{"compound": "Sc3Te", "space_group": "No. 63", "method": "DFT-r2SCAN", "D(E_F) with spin-orbit interaction [per eV per atom]": 0.72}